First-principles data

| crystal | space group | theory | result |
|---|---|---|---|
| ordered In0.25Ga0.75As0.25Sb0.75 | Amm2, No. 38 | PET-OMat-S (machine-learned potential) | unit cell volume 478.6 Å³; number of atoms in the cell 16 |
| SrYO2 | P21/m | r²SCAN | unit cell volume 1490 Å³; number of formula units Z 20 |